Calculated properties

r²SCAN+rVV10 with HSE06 band edges gives tetragonal Hf2Ge(211)/monoclinic MgWO4(010) (remark: this method failed a lab check: a barrier's change between two metals on one substrate) an electron barrier of 0.407 eV and a hole barrier of 4.41 eV.
r²SCAN with HSE06 band edges predicts that the Hf3Ge2/Si(111) interface has an electron barrier of 0.168 eV and a hole barrier of 0.951 eV.